## protactinium pentachloride [C2/c, monoclinic]
r2SCAN+rVV10 results
electrons per atom (filled shells, Pa 6d): 2.5
electrons per atom (filled shells, Pa 5f): 1.6
band centre from the valence band top (filled shells, Pa 5f): -1.05 eV
electrons per atom (filled shells, Cl 3p): 5.2
band centre from the valence band top (filled shells, Cl 3p): -1.33 eV

## Ba2In5Sn3 [Ibam, orthorhombic]
DFT-r2SCAN results
electrons per atom (filled shells, Sn 5s): 1.4
band centre from the Fermi level (filled shells, Sn 5s): -7.53 eV
electrons per atom (filled shells, Sn 5p): 2.9
band centre from the Fermi level (filled shells, Sn 5p): -2.91 eV

## Mg2CuF8 [C2/m]
GAM results
largest spin moment on one atom: 0.464 μB

## Sn2TeSe6 [C2/m, monoclinic], Sb substituting for Te (Sb_Te)
r2SCAN+rVV10 with HSE06 band edges results
transition level above valence band (+1/0): 0.12 eV
transition level below conduction band (+1/0): 0.47 eV
transition level above valence band (0/-1): 0.22 eV
transition level below conduction band (0/-1): 0.38 eV

## MnIrB [Pm]
DFT-r2SCAN results
shear modulus: 89 GPa
Young's modulus: 232 GPa

## R-3m Bi2Se3(0001) on Fm-3m Li3Sb(111)
r2SCAN+rVV10 results
work of separation: 0.51 J/m²
shortest distance across: 2.59 Å
interface dipole: 1.42 eV

## Y2Cu3Ga5 [Ibam, orthorhombic]
DFT-r2SCAN results
colour CIELAB (L*): 76
colour CIELAB (a*): -3
colour CIELAB (b*): 0.00
colour CIELAB (C*): 3

## Zn3BeS4 [I-42m, tetragonal], Be vacancy (V_Be)
r2SCAN with HSE06 band edges results
remark: further charges may be stable
unpaired electrons (charge +2): 0.00
unpaired electrons (charge 0): 0.00
unpaired electrons (charge -1): 1
unpaired electrons (charge -2): 0.00

## palladium diarsenide [C2/c, monoclinic], at 600 K
DFT-r2SCAN results
lattice thermal conductivity (a): 7.2 W/(m K)
lattice thermal conductivity (b): 11 W/(m K)
lattice thermal conductivity (c): 13 W/(m K)

## TlAgZrTe3 [P2_1/m, monoclinic]
r2SCAN+rVV10 results
quadrupole coupling size (Zr): 17.0 MHz
highest NQR line (Zr): 5.07 MHz

## RbY(SO4)2 [P-3, trigonal]
r2SCAN shifted to the HSE06 gap results
refractive index at 589 nm (across c): 1.56
refractive index at 589 nm (along c): 1.57

## CaMnRuGe2 [I-4m2, tetragonal]
DFT-r2SCAN results
nearest neighbours (Mn–Ge): 2.47 Å
nearest neighbours (Ru–Ge): 2.47 Å
nearest neighbours (Ca–Ge): 3.15 Å

## palladium iodate [Pbca, orthorhombic]
r2SCAN+rVV10 results
electron mass within layers: 1.5 m_e
electron density of states mass: 3.3 m_e
effective density of conduction states at 300 K: 1.5e+20 per cm³
distance to the next conduction band: 0.00 eV
hole mass: 4.0 m_e
hole mass within layers: 2.7 m_e

## LaIn2 [P6/mmm, hexagonal]
DFT-r2SCAN results
energy of formation: -0.65 eV per atom

## ZrCuSi2 [I4/mmm, tetragonal]
DFT-r2SCAN results
field gradient Vzz (Zr): 3.60 ×10²¹ V/m²
field gradient's asymmetry (Zr): 0.00
quadrupole coupling size (Zr): 15.3 MHz
highest NQR line (Zr): 4.59 MHz
field gradient Vzz (Cu): 1.54 ×10²¹ V/m²
field gradient's asymmetry (Cu): 0.00

## C10H16Cu2I2NP [P-1, triclinic]
r2SCAN+rVV10 results
electrons per atom (filled shells, N 2p): 3.4
band centre from the valence band top (filled shells, N 2p): -5.66 eV
electrons per atom (filled shells, H 1s): 0.7
band centre from the valence band top (filled shells, H 1s): -6.20 eV
electrons per atom (filled shells, Cu 3d): 9.8
band centre from the valence band top (filled shells, Cu 3d): -1.51 eV

## Rb2NaVCl6 [Fm-3m]
r2SCAN+U+rVV10 results
electron density of states mass: 3.3 m_e
effective density of conduction states at 300 K: 1.5e+20 per cm³
distance to the next conduction band of its spin: 1.50 eV
distance to the conduction bottom of the other spin: 1.18 eV
hole mass: 4.7 m_e
hole density of states mass: 5.0 m_e

## EuCrO4 [I41/amd], at 300 K
DFT-r2SCAN results
frequency below which heat is carried (50%): 51 cm-1
frequency below which heat is carried (90%): 101 cm-1

## IrInGa [P-62m, hexagonal]
DFT-r2SCAN results
quadrupole coupling size (Ga): 17.7 MHz
highest NQR line (Ga): 8.86 MHz

## Ce2MgSi2 [P4/mbm, tetragonal]
DFT-r2SCAN results
field gradient Vzz (Mg): -0.11 ×10²¹ V/m²
field gradient's asymmetry (Mg): 0.17
quadrupole coupling size (Mg): 0.529 MHz
highest NQR line (Mg): 0.158 MHz
field gradient Vzz (Si): -2.94 ×10²¹ V/m²
field gradient's asymmetry (Si): 0.51

## double perovskite La2NiTiO6
r2SCAN+U results
elastic constant (C46): 0.6 GPa

## C24H28Ni2 [P-1]
r2SCAN+rVV10 results
mean Bader charge (Ni): 0.72 e
mean Bader charge (C): -0.10 e
mean Bader charge (H): 0.03 e

## Sn3GeBr8 [R-3m, rhombohedral]
r2SCAN+rVV10 results
electrons per atom (filled shells, Sn 5s): 2.0
band centre from the valence band top (filled shells, Sn 5s): -4.94 eV
electrons per atom (filled shells, Sn 5p): 1.4
electrons per atom (filled shells, Ge 4s): 2.0
band centre from the valence band top (filled shells, Ge 4s): -6.36 eV
electrons per atom (filled shells, Ge 4p): 1.6

## amorphous Al38Si31B16Mg15 oxynitride with 30% N
r2SCAN+rVV10 results
remark: a learned potential made the glass
electronic dielectric constant: 2.91
static dielectric constant: 7.52

## strontium peroxide [I4/mmm, tetragonal], electron carriers
r2SCAN+SOC results
highest power factor over relaxation time (300 K): 29 ×10¹⁰ W/(m K² s)
highest power factor over relaxation time (600 K): 88 ×10¹⁰ W/(m K² s)
highest power factor over relaxation time (900 K): 150 ×10¹⁰ W/(m K² s)

## Ti3Co2Ir [P4/mmm, tetragonal]
DFT-r2SCAN results
states at Fermi level with spin-orbit coupling: 0.65 per eV per atom
cohesive energy with spin-orbit coupling: 5.53 eV/atom

## gray selenium, at 300 K
r2SCAN+rVV10 results
median speed (heat carriers along the worst direction): 0.95 km/s
median lifetime (heat carriers along the worst direction): 6.5 ps

## YCu2As2O4Se2 [C2/m]
DFT-r2SCAN results
volume: 16.5 Å³ per atom

## Ba3IrAu [P21/m], (101) surface
DFT-r2SCAN results
work function: 2.33 eV

## Y2Au3Si [Pmm2, orthorhombic]
DFT-r2SCAN results
interband ε2 (3 eV): 8.6
interband ε2 (5 eV): 8.0

## CaCm2Te4 [P2/m, monoclinic]
r2SCAN+rVV10 results
distance to the next valence band of its spin: 0.00 eV

## MgZn3Se4 [Pm, monoclinic]
DFT-HSE06 results
remark: doubtful: it includes the strain energy of another functional's geometry
energy of formation: -0.99 eV per atom